Calculated properties

r2SCAN+D3(BJ) gives tetragonal TiNbCAs (P4/mmm, tetragonal) an elastic constant C13 of 70.59 GPa, an elastic constant C33 of 421.1 GPa, an elastic constant C44 of 75.79 GPa, a Poisson's ratio (Hill average) of 0.254, a longitudinal speed of sound in a polycrystal of 7.178 km/s and a transverse speed of sound in a polycrystal of 4.125 km/s. MACE-MPA-0+D3(BJ) (machine-learned potential) gives Al4PSb3 (Pmm2) (+2% biaxial strain in the (001) plane, other dimensions held) a lowest optical phonon at the zone centre (negative if imaginary) of 63.09 cm⁻¹. r2SCAN+rVV10 gives tetragonal Li2SnTeI2 (I4/mmm, tetragonal) a density of 4.88 g/cm³, an energy above competing phases of 31 meV/atom and a cohesive energy of 2.99 eV/atom. HSE (33% exchange) defect energies with mass action gives ZnTe:P (N_P = 10^17.8 cm⁻³, T_growth = 900 °C, anion share = 0.35) (remark: in holes, at the solubility limit) a log10 of the doping limit per cm³ of 19.28.